First-principles data

Task: estimate the r²SCAN result for NaMg2GaS4 [I-42m].
Answer: volume of the conventional unit cell 365.3 Å³, number of formula units Z 2 and volume per atom 22.83 Å³

Q: What does r²SCAN give for Sn5Ge10Pb [P3m1]?
A: The volume of the conventional unit cell (Z = 1) is 443.1 Å³ and the volume per atom is 27.70 Å³.

Q: What does PET-OMat-S (machine-learned potential) give for NbSn2 [I4/mcm]?
A: The volume of the conventional unit cell (Z = 4) is 274.2 Å³ and the volume per atom is 22.85 Å³.

Q: What does TM give for SrMnSO6 [P312]?
A: The volume of the conventional unit cell (Z = 1) is 105.9 Å³.

Task: estimate the r²SCAN result for HgInGaSe2S2 [C2].
Answer: volume of the conventional unit cell (14 atoms) 362.3 Å³

Task: estimate the PET-OMat-S (machine-learned potential) result for BTaO4 [F-43m].
Answer: volume of the conventional unit cell 447.6 Å³ and number of formula units Z 4

Q: What does LDA give for CsPb2Br5 [I4/mcm]?
A: The volume of the conventional unit cell is 994.3 Å³ and the number of atoms in the cell is 32.

Task: estimate the r²SCAN result for Er2NiTe2 [P-4m2].
Answer: volume of the conventional unit cell (5 atoms) 116.9 Å³ and volume per atom 23.37 Å³